Computed values

Nb2 O12 Y5 (space group C2/m) | r2SCAN | conventional cell volume 510.3 Å³ | number of atoms in the cell 38
BaSbSe2I (space group Pnma) | r2SCAN+rVV10 | conventional cell volume 664.2 Å³ | number of atoms in the cell 20
Ge1 O4 Si1 (space group Ima2) | rigid-ion Morse (force field) | conventional cell volume 507.9 Å³ | number of formula units Z 4 | volume per atom 21.16 Å³
O2 Pd1 Ti1 (space group P2_1/m) | r2SCAN+U | conventional cell volume 597.6 Å³ | number of formula units Z 12
L10 platinum manganese | r2SCAN+D3 | conventional cell volume (2 atoms) 28.96 Å³ | volume per atom 14.48 Å³
Os1 P1 Sb1 (space group Pmn2_1) | r2SCAN | conventional cell volume 108.4 Å³ | number of formula units Z 2 | volume per atom 18.07 Å³
F5 K1 Si1 (space group P6_3/mmc) | PBE | conventional cell volume (Z = 2) 412.7 Å³
MnIn16Ga18SiAs36 (space group Pm) | r2SCAN+rVV10 | conventional cell volume (72 atoms) 1794 Å³ | volume per atom 24.91 Å³
Co3 Ir1 Ti2 (space group R-3m) | PBEsol | conventional cell volume (hexagonal axes, 18 atoms) 228.7 Å³ | volume per atom 12.70 Å³
SnSiS2Se2 (space group C2) | LDA | conventional cell volume 297.0 Å³ | number of atoms in the cell 12
ordered In0.8Ga0.2N (space group I4/m) | r2SCAN | conventional cell volume (20 atoms) 241.3 Å³
Hf1 S1 Si1 (space group P4/nmm) | r2SCAN+rVV10 | conventional cell volume (6 atoms) 99.00 Å³